Simulation summary

At the r2SCAN+U level, the (011̄2) surface of alpha-Cr₂O₃ (on: cation) shows an E_ads (H₂O, metal/metalloid ion site) of -1.34 eV, an E_ads (NH₃, metal/metalloid ion site) of -1.45 eV and a relative energy of adsorption ΔE_ad(H₂O) − ΔE_ad(NH₃) at a surface metal or metalloid ion of 0.10 eV. According to r2SCAN meta-GGA, the (100) surface of B-Ta₂O₅ (C2/c) (on: cation) (remark: with the H2O split) has an E_ads (H₂O, metal/metalloid ion site) of -1.06 eV and a relative energy of adsorption ΔE_ad(H₂O) − ΔE_ad(NH₃) at a surface metal or metalloid ion of 0.26 eV.